First-principles data

MgGa4Al (P6/mmm) by DFT-r2SCAN => reflectivity for light of wavelength 450 nm 85 %, reflectivity for light of wavelength 550 nm 91 %, reflectivity for light of wavelength 633 nm 91 %, reflectivity for light of wavelength 650 nm 91 %
YAg2Zn3 (P6/mmm) by DFT-r2SCAN => reflectivity for light of wavelength 450 nm 41 %, reflectivity for light of wavelength 550 nm 50 %, reflectivity for light of wavelength 633 nm 65 %, reflectivity for light of wavelength 650 nm 66 %
La3Y5Se8 (R-3m) by r2SCAN+rVV10 => reflectivity for light of wavelength 450 nm 17 %, reflectivity for light of wavelength 550 nm 44 %, reflectivity for light of wavelength 633 nm 60 %, reflectivity for light of wavelength 650 nm 63 %
YPt7Sn2P2 (I4/mmm) by DFT-r2SCAN => reflectivity for light of wavelength 450 nm 59 %, reflectivity for light of wavelength 550 nm 59 %, reflectivity for light of wavelength 633 nm 54 %, reflectivity for light of wavelength 650 nm 52 %
La6SiP2S3 (C2/m) by r2SCAN+rVV10 => reflectivity for light of wavelength 450 nm 29 %, reflectivity for light of wavelength 550 nm 24 %, reflectivity for light of wavelength 633 nm 21 %, reflectivity for light of wavelength 650 nm 22 %
FeRh2Pd (R-3m) by DFT-r2SCAN => reflectivity for light of wavelength 450 nm 69 %, reflectivity for light of wavelength 550 nm 71 %, reflectivity for light of wavelength 633 nm 74 %, reflectivity for light of wavelength 650 nm 74 %
Ba2Au5Ga5 (Amm2) by DFT-r2SCAN => reflectivity for light of wavelength 450 nm 57 %, reflectivity for light of wavelength 550 nm 61 %, reflectivity for light of wavelength 633 nm 59 %, reflectivity for light of wavelength 650 nm 59 %
BaSr2 (R-3m) by DFT-r2SCAN => reflectivity for light of wavelength 450 nm 58 %, reflectivity for light of wavelength 550 nm 54 %, reflectivity for light of wavelength 633 nm 54 %, reflectivity for light of wavelength 650 nm 55 %
Pd5ZnIn4 (P4/mmm) by DFT-r2SCAN => reflectivity for light of wavelength 450 nm 40 %, reflectivity for light of wavelength 550 nm 41 %, reflectivity for light of wavelength 633 nm 66 %, reflectivity for light of wavelength 650 nm 72 %
Ba4Rh2AgZn (P-6m2) by r2SCAN+rVV10 => reflectivity for light of wavelength 450 nm 48 %, reflectivity for light of wavelength 550 nm 46 %, reflectivity for light of wavelength 633 nm 45 %, reflectivity for light of wavelength 650 nm 44 %
Ba2Mg6ZnIn (R-3m) by DFT-r2SCAN => reflectivity for light of wavelength 450 nm 64 %, reflectivity for light of wavelength 550 nm 64 %, reflectivity for light of wavelength 633 nm 64 %, reflectivity for light of wavelength 650 nm 64 %
Sc5Pd2As (I4/mcm) by DFT-r2SCAN => reflectivity for light of wavelength 450 nm 36 %, reflectivity for light of wavelength 550 nm 42 %, reflectivity for light of wavelength 633 nm 53 %, reflectivity for light of wavelength 650 nm 55 %